Simulation summary

compound & space group & system & method & result \\
\hline
YFe2GeSi & I4mm & - & r2SCAN & absorption of a small sphere in water (400 to 700 nm) 17 μm²/μm³; absorption of a small sphere in water (700 to 1350 nm) 6.2 μm²/μm³ \\
VFeSb(110) with a Ti5Se4(100) overlayer & - & - & r2SCAN+rVV10 & shortest distance across 2.32 Å; interface dipole -0.71 eV \\
Pnma Sb2S3(100) on I4mm BaSrTi2O6(100) [perovskite (110)] & - & - & r2SCAN+rVV10 with HSE06 band edges & valence offset (film less substrate) 0.95 eV; conduction offset (film less substrate) -0.57 eV \\
Zn2Hg2S3Te & R3m & - & PET-MAD-S 1.6 (machine-learned potential) & bulk modulus 56 GPa \\
Sc2AsBi & P4/mmm & - & MACE-MPA-0 (machine-learned potential) & lowest optical phonon at the zone centre (negative if imaginary) 56.48 cm⁻¹ \\
Ti2RhAuAl2 & P-6m2 & - & r2SCAN & mean Bader charge (Ti) 1.25 e; mean Bader charge (Rh) -2.74 e; mean Bader charge (Au) -2.65 e; mean Bader charge (Al) 1.45 e \\
GaAl3N4 & Pmn21 & (120) surface & r2SCAN+rVV10 & surface energy 2.53 J/m2 \\
AgSc(SeO3)2 & Pnma & - & r2SCAN shifted to the HSE06 gap & onset of direct absorption at 1 per μm 5.47 eV; calculated onset above band gap 0.27 eV; onset of direct absorption at 10 per μm 5.65 eV; direct absorption at 589 nm 0.00 per μm; efficiency of an ideal solar cell 0.5 μm thick by direct absorption 0.0 % \\